First-principles data

YPd6Sb4 (P-6m2); DFT (r2SCAN); conventional cell volume: 214.1 Å³; number of formula units Z: 1
Mg2Cr5C3 (P21/m); DFT (r2SCAN); unit cell volume: 468.4 Å³; number of atoms in the cell: 40
C49 ZrSi2; DFT (r2SCAN); unit cell volume (Z = 4): 201.0 Å³
LaLuAl2O6 (P4/mmm); DFT (PBE); volume of the unit cell: 104.7 Å³; number of formula units Z: 1
Ba2Au2STeF2 (P4mm); DFT (PBEsol); unit-cell volume (8 atoms): 175.7 Å³; volume per atom: 21.96 Å³
KLaCo4P4 (P4/mmm); DFT (r2SCAN); unit cell volume: 169.5 Å³; number of atoms in the cell: 10
Ta4Nb3W (Pmna); DFT (r2SCAN); unit cell volume (Z = 2): 283.0 Å³; volume per atom: 17.69 Å³
Y2CAt2 (R-3m); r²SCAN+rVV10; unit cell volume (hexagonal axes, 15 atoms): 424.1 Å³; volume per atom: 28.27 Å³
Cu6InSn (P4/mmm); DFT (PBE); unit cell volume (Z = 1): 116.3 Å³
RuPt5 (Cmmm); DFT (r2SCAN); volume of the conventional unit cell (12 atoms): 179.8 Å³
V2MoSi2 (P4/mbm); DFT (r2SCAN); unit-cell volume (Z = 2): 134.0 Å³; volume per atom: 13.40 Å³
Sr2BiRuO6 (C2/m); DFT (r2SCAN); volume of the conventional unit cell (Z = 2): 286.0 Å³; volume per atom: 14.30 Å³
Ta4W5 (P-3m1); EAM (force field); cell volume (Z = 1): 150.2 Å³
Ca4AsSe2Cl (I4/mmm); MACE-MPA-0 (machine-learned potential); volume of the unit cell: 425.6 Å³; number of atoms in the cell: 16
Mg2NiN2 (Fmmm); r²SCAN+rVV10; unit cell volume: 225.0 Å³; number of atoms in the cell: 20
delta-WN (P-6m2); DFT (LDA); unit cell volume: 19.84 Å³; number of formula units Z: 1; volume per atom: 9.919 Å³